{"formula": "Y2ScMg6", "sg": "P6/mmm, hexagonal", "xc": "r2SCAN", "400–700 nm absorption cross section per volume of a sphere in water in the small-particle limit [μm²/μm³]": 25, "700–1350 nm absorption cross section per volume of a sphere in water in the small-particle limit [μm²/μm³]": 5.7}
{"formula": "La3Ga4Al2", "sg": "C2/m, monoclinic", "xc": "r2SCAN", "average Bader charge of La [e]": 1.44, "average Bader charge of Ga [e]": -1.39, "average Bader charge of Al [e]": 0.61}
{"formula": "Ni2CoSb", "sg": "P4/mmm", "xc": "r2SCAN+SOC", "spin magnetization μ₀M [T]": 0.45}
{"formula": "Ti3Se3S", "sg": "P63/m", "xc": "r2SCAN", "Ti 3d PDOS at EF (states/eV/Ti atom)": 0.58, "Se 4p PDOS at EF (states/eV/Se atom)": 0.045, "S 3p PDOS at EF (states/eV/S atom)": 0.030}
{"formula": "lucabindiite (KAs4O6Cl)", "xc": "r2SCAN+rVV10", "max. phonon frequency [cm^-1]": 820, "mean vibrational frequency [cm^-1]": 316, "Debye characteristic temperature from the first moment of the phonon spectrum [K]": 606, "width of the largest phonon bandgap [cm^-1]": 205, "ZPVE [meV/atom]": 58.8, "constant-volume specific heat (Cv, 298 K) [J g⁻¹ K⁻¹]": 0.502}
{"formula": "Rb4La2BiSbF16", "sg": "P1, triclinic", "xc": "r2SCAN", "magnetization M [Bohr magnetons per atom]": 0.0}
{"formula": "LuAl2Si2", "sg": "P-3m1, trigonal", "case": "-1.6% (0001) biaxial strain", "xc": "r2SCAN", "out-of-plane strain ε⊥ for the (0001) orientation [%]": 1.192}
{"formula": "Mo4CrMn3", "sg": "P4/mmm, tetragonal", "case": "in the V4CrMn3 lattice", "xc": "PBEsol", "calculated energy band gap [eV]": 0.0}